rocksalt zirconium nitride in #225, dilute Cu solute / r2SCAN meta-GGA (remark: it replaces Zr; with a chemical potential of -2.72 eV for the replaced atom) / heat of solution from its element 1.37 eV
Ruddlesden-Popper distrontium iridium tetroxide, dilute Cu solute / r2SCAN meta-GGA (remark: it replaces Ir; with a chemical potential of -0.06 eV for the replaced atom) / heat of solution from its element 0.08 eV
MnPt in P4/mmm, dilute Co solute / r2SCAN meta-GGA (remark: it replaces Mn; with a chemical potential of -1.23 eV for the replaced atom) / heat of solution from its element 0.06 eV
molybdenum phosphide in #187, dilute Cu solute / r2SCAN meta-GGA (remark: it replaces P; with a chemical potential of -1.42 eV for the replaced atom) / heat of solution from its element 1.31 eV